Calculated properties

monoclinic Na<sub>2</sub>Al<sub>2</sub>S<sub>3</sub>Te in C2 by LDA -> electron effective mass m* 0.27 m_e